First-principles data

TlAgScCl₆ (No. 5) by HSE06 → calculated energy gap 1.1 eV
SrMgZn₃ (No. 119) by BEEF-vdW → calculated energy gap 0.0 eV